Calculated properties

formula; space group; method; energy above hull [meV/atom]; cohesive energy [eV/atom]; states at Fermi level [per eV per atom]; unenhanced Sommerfeld coefficient [mJ/(mol K²)]; density [g/cm³]
Sc2CrCo5B2; P4/mbm, tetragonal; r²SCAN; 31; 5.09; 0.28; 6.6; 6.82